Formula & Symmetry & Functional & Remark & Result \\
\hline
CdZnSi2SbP3 & P1 & HSE06 & - & unit cell volume (8 atoms) 176.7 Å³; volume per atom 22.08 Å³ \\
TiO2 (titania) & P3_221 & rev-vdW-DF2 & - & unit cell volume 152.4 Å³; number of atoms in the cell 9 \\
LiInGeSe4 & I-4 & r2SCAN+rVV10 & - & unit cell volume (Z = 2) 374.4 Å³; volume per atom 26.74 Å³ \\
ZrTi2Ru & P4/mmm & r2SCAN & - & unit cell volume 68.42 Å³; number of formula units Z 1 \\
Cu2RhSe4 & P2/m & PBEsol & - & unit cell volume (7 atoms) 129.1 Å³ \\
Pd5CuIn4 & P4/mmm & PET-MAD-S 1.6 (machine-learned potential) & - & unit cell volume (10 atoms) 166.6 Å³ \\
NbVGeC & P-3m1 & r2SCAN & - & unit cell volume (8 atoms) 104.7 Å³ \\
HgCl2 (mercury dichloride) & Pnma & rev-vdW-DF2 & - & unit cell volume 329.4 Å³; number of formula units Z 4 \\
wurtzite-derived Zn2PN3 & - & PBEsol & - & unit cell volume (Z = 4) 249.8 Å³ \\
Ba4Sr3Mg & P4/mmm & r2SCAN & - & unit cell volume (Z = 1) 458.7 Å³ \\
LaVO4 (lanthanum vanadate) & I4_1/a & r2SCAN & - & unit cell volume (24 atoms) 323.0 Å³; volume per atom 13.46 Å³ \\
Sn3SeS5 & R3 & SCAN+rVV10 & - & unit cell volume (hexagonal axes) 639.5 Å³; number of formula units Z 3; volume per atom 23.69 Å³ \\
Pd5Ag2Cu2Sn3 & Imm2 & PBEsol & - & unit cell volume 381.9 Å³; number of atoms in the cell 24 \\
KCoF4 & Cm & r2SCAN & - & unit cell volume 495.7 Å³; number of atoms in the cell 36; volume per atom 13.77 Å³ \\
Sr2HfSnO6 & Fm-3m & PBE & - & unit cell volume (Z = 4) 562.0 Å³ \\
NiSnO3 (nickel stannate) & R3c & PBEsol & not the ground state & unit cell volume (hexagonal axes, 30 atoms) 327.4 Å³ \\
CuWO4 (copper(II) tungstate) & P-1 & r2SCAN+U & - & unit cell volume (Z = 2) 171.1 Å³ \\
MoMn2GeN & P4/mmm & r2SCAN & - & unit cell volume (Z = 1) 63.25 Å³ \\
CuBiO2 & R-3m & SevenNet-l3i5 (machine-learned potential) & - & unit cell volume (hexagonal axes) 164.2 Å³; number of atoms in the cell 12; volume per atom 13.69 Å³ \\
CsHf2TiTe2 & P4/mmm & r2SCAN+rVV10 & - & unit cell volume 156.8 Å³; number of formula units Z 1 \\
Fe4TiSi3 & P4/mmm & r2SCAN & - & unit cell volume 85.65 Å³; number of formula units Z 1 \\
SrAs2Se3S & P1 & r2SCAN & - & unit cell volume 202.7 Å³; number of formula units Z 1 \\
CaMo3Se4 & P-1 & r2SCAN & - & unit cell volume 365.0 Å³; number of formula units Z 2 \\
anatase-type zirconium oxide & - & PBE & - & unit cell volume 174.8 Å³; number of formula units Z 4; volume per atom 14.57 Å³ \\
Ca7AlMo8O32 & P1 & r2SCAN & - & unit cell volume 609.6 Å³; number of atoms in the cell 48 \\
CdInPS & R3m & LDA & - & unit cell volume (hexagonal axes, 12 atoms) 291.4 Å³ \\
NiCuGa6 & Cmmm & r2SCAN & - & unit cell volume (16 atoms) 257.3 Å³; volume per atom 16.08 Å³ \\
spinel cadmium gallate & - & MACE-MPA-0 (machine-learned potential) & - & unit cell volume 664.8 Å³; number of atoms in the cell 56; volume per atom 11.87 Å³ \\
Rb3Al2As3 & P2_1/m & r2SCAN+rVV10 & - & unit cell volume (16 atoms) 464.0 Å³ \\
Nb9TeSe5 & Fmm2 & r2SCAN+D3(BJ) & - & unit cell volume (60 atoms) 1189 Å³ \\
MnNi3Ga & Amm2 & r2SCAN & - & unit cell volume 232.2 Å³; number of atoms in the cell 20 \\
TaGeBi & P4/nmm & PBEsol & - & unit cell volume 119.8 Å³; number of formula units Z 2; volume per atom 19.96 Å³ \\